Simulation summary

When KMnF3(100) [Pm-3m] covered by BaCu2O2(001) [I4_1/amd] is calculated with r2SCAN+rVV10 with HSE06 band edges, the valence band discontinuity ΔEv (positive if higher in BaCu2O2) is 0.954 eV and the conduction band discontinuity ΔEc (positive if higher in BaCu2O2) is -1.54 eV.